Calculated properties

[DFT (r2SCAN)] FeTeS (#31): rms displacement along one axis at 0 K (Fe) = 0.037 Å, rms displacement along one axis at 0 K (Te) = 0.031 Å, rms displacement along one axis at 0 K (S) = 0.044 Å
[r2SCAN+rVV10] SmSI (#166): rms displacement along one axis at 0 K (Sm) = 0.038 Å, rms displacement along one axis at 0 K (S) = 0.051 Å, rms displacement along one axis at 0 K (I) = 0.045 Å
[DFT (r2SCAN)] β-zirconium monosilicide (#63): rms displacement along one axis at 0 K (Zr) = 0.033 Å, rms displacement along one axis at 0 K (Si) = 0.045 Å
[DFT (r2SCAN)] PtCaSr3O6 (#167): rms displacement along one axis at 0 K (Sr) = 0.038 Å, rms displacement along one axis at 0 K (Ca) = 0.044 Å, rms displacement along one axis at 0 K (Pt) = 0.025 Å, rms displacement along one axis at 0 K (O) = 0.057 Å
[DFT (r2SCAN)] TaSn2 (Fddd): rms displacement along one axis at 0 K (Ta) = 0.028 Å, rms displacement along one axis at 0 K (Sn) = 0.039 Å
[DFT (r2SCAN)] ZrInCuS3 (#11): rms displacement along one axis at 0 K (Cu) = 0.051 Å, rms displacement along one axis at 0 K (In) = 0.062 Å, rms displacement along one axis at 0 K (Zr) = 0.040 Å, rms displacement along one axis at 0 K (S) = 0.052 Å
[DFT (r2SCAN)] Nd(ClO4)3 (neodymium perchlorate) (#176): rms displacement along one axis at 0 K (Nd) = 0.036 Å, rms displacement along one axis at 0 K (Cl) = 0.045 Å, rms displacement along one axis at 0 K (O) = 0.071 Å
[DFT (r2SCAN)] Ir3YB2 (#191): rms displacement along one axis at 0 K (Y) = 0.040 Å, rms displacement along one axis at 0 K (Ir) = 0.030 Å, rms displacement along one axis at 0 K (B) = 0.062 Å
[DFT (r2SCAN)] Mg4NF5 (#12): rms displacement along one axis at 0 K (Mg) = 0.052 Å, rms displacement along one axis at 0 K (N) = 0.051 Å, rms displacement along one axis at 0 K (F) = 0.062 Å
[DFT (r2SCAN)] W3Ta5 (#123): rms displacement along one axis at 0 K (Ta) = 0.027 Å, rms displacement along one axis at 0 K (W) = 0.027 Å
[DFT (r2SCAN)] BaLaCuO5B (#100): rms displacement along one axis at 0 K (Ba) = 0.037 Å, rms displacement along one axis at 0 K (La) = 0.032 Å, rms displacement along one axis at 0 K (Cu) = 0.039 Å, rms displacement along one axis at 0 K (B) = 0.053 Å, rms displacement along one axis at 0 K (O) = 0.062 Å
[DFT (r2SCAN)] CaPdB2O6 (#148): rms displacement along one axis at 0 K (Ca) = 0.047 Å, rms displacement along one axis at 0 K (Pd) = 0.029 Å, rms displacement along one axis at 0 K (B) = 0.051 Å, rms displacement along one axis at 0 K (O) = 0.055 Å
[DFT (r2SCAN)] Nb2FePtSn2 (I-42d): rms displacement along one axis at 0 K (Nb) = 0.033 Å, rms displacement along one axis at 0 K (Fe) = 0.038 Å, rms displacement along one axis at 0 K (Pt) = 0.028 Å, rms displacement along one axis at 0 K (Sn) = 0.032 Å
[DFT (r2SCAN)] Ga2Sr5N4 (#64): rms displacement along one axis at 0 K (Sr) = 0.043 Å, rms displacement along one axis at 0 K (Ga) = 0.046 Å, rms displacement along one axis at 0 K (N) = 0.061 Å
[DFT (r2SCAN)] LaYO4 (#8): rms displacement along one axis at 0 K (La) = 0.031 Å, rms displacement along one axis at 0 K (Y) = 0.035 Å, rms displacement along one axis at 0 K (O) = 0.058 Å
[r2SCAN+rVV10] SnZnSbP (#24): rms displacement along one axis at 0 K (Zn) = 0.049 Å, rms displacement along one axis at 0 K (Sn) = 0.039 Å, rms displacement along one axis at 0 K (Sb) = 0.039 Å, rms displacement along one axis at 0 K (P) = 0.051 Å
[r2SCAN+U] NiPbF6 (#148): rms displacement along one axis at 0 K (Pb) = 0.032 Å, rms displacement along one axis at 0 K (Ni) = 0.042 Å, rms displacement along one axis at 0 K (F) = 0.066 Å
[r2SCAN+U] NaHoNiWO6 (P21): rms displacement along one axis at 0 K (Na) = 0.064 Å, rms displacement along one axis at 0 K (Ho) = 0.030 Å, rms displacement along one axis at 0 K (Ni) = 0.038 Å, rms displacement along one axis at 0 K (W) = 0.026 Å, rms displacement along one axis at 0 K (O) = 0.054 Å
[DFT (r2SCAN)] Mg2AlO2(BO3) (Pbam): rms displacement along one axis at 0 K (Mg) = 0.047 Å, rms displacement along one axis at 0 K (Al) = 0.043 Å, rms displacement along one axis at 0 K (B) = 0.049 Å, rms displacement along one axis at 0 K (O) = 0.050 Å
[r2SCAN+U] Ti4FeMgO10 (#38): rms displacement along one axis at 0 K (Mg) = 0.050 Å, rms displacement along one axis at 0 K (Fe) = 0.042 Å, rms displacement along one axis at 0 K (Ti) = 0.039 Å, rms displacement along one axis at 0 K (O) = 0.056 Å
[DFT (r2SCAN)] Pt2BaP3 (#14): rms displacement along one axis at 0 K (Ba) = 0.047 Å, rms displacement along one axis at 0 K (Pt) = 0.031 Å, rms displacement along one axis at 0 K (P) = 0.045 Å
[DFT (r2SCAN)] SrZrB2O6 (#148): rms displacement along one axis at 0 K (Sr) = 0.043 Å, rms displacement along one axis at 0 K (Zr) = 0.034 Å, rms displacement along one axis at 0 K (B) = 0.053 Å, rms displacement along one axis at 0 K (O) = 0.060 Å
[DFT (r2SCAN)] Nb4BaO6 (#123): rms displacement along one axis at 0 K (Ba) = 0.036 Å, rms displacement along one axis at 0 K (Nb) = 0.031 Å, rms displacement along one axis at 0 K (O) = 0.054 Å
[DFT (r2SCAN)] MgBiO3 (#146): rms displacement along one axis at 0 K (Bi) = 0.029 Å, rms displacement along one axis at 0 K (Mg) = 0.052 Å, rms displacement along one axis at 0 K (O) = 0.058 Å
[r2SCAN+rVV10] BeCd3Se4 (#215): rms displacement along one axis at 0 K (Cd) = 0.046 Å, rms displacement along one axis at 0 K (Be) = 0.073 Å, rms displacement along one axis at 0 K (Se) = 0.044 Å
[r2SCAN+U] Mn3OF5 (#12): rms displacement along one axis at 0 K (Mn) = 0.043 Å, rms displacement along one axis at 0 K (O) = 0.060 Å, rms displacement along one axis at 0 K (F) = 0.065 Å
[r2SCAN+U] Mn4OF6 (#137): rms displacement along one axis at 0 K (Mn) = 0.045 Å, rms displacement along one axis at 0 K (O) = 0.055 Å, rms displacement along one axis at 0 K (F) = 0.065 Å
[DFT (r2SCAN)] BiGeSbO6 (#149): rms displacement along one axis at 0 K (Bi) = 0.032 Å, rms displacement along one axis at 0 K (Ge) = 0.034 Å, rms displacement along one axis at 0 K (Sb) = 0.029 Å, rms displacement along one axis at 0 K (O) = 0.055 Å
[r2SCAN+U] MoZrO4 (#12): rms displacement along one axis at 0 K (Zr) = 0.035 Å, rms displacement along one axis at 0 K (Mo) = 0.031 Å, rms displacement along one axis at 0 K (O) = 0.055 Å
[r2SCAN+rVV10] BiLaSe3 (#11): rms displacement along one axis at 0 K (La) = 0.038 Å, rms displacement along one axis at 0 K (Bi) = 0.037 Å, rms displacement along one axis at 0 K (Se) = 0.045 Å
[r2SCAN+rVV10] MgBi2Te4 (#166): rms displacement along one axis at 0 K (Bi) = 0.038 Å, rms displacement along one axis at 0 K (Mg) = 0.067 Å, rms displacement along one axis at 0 K (Te) = 0.041 Å
[DFT (r2SCAN)] Ga2NiEr (#63): rms displacement along one axis at 0 K (Er) = 0.033 Å, rms displacement along one axis at 0 K (Ni) = 0.043 Å, rms displacement along one axis at 0 K (Ga) = 0.042 Å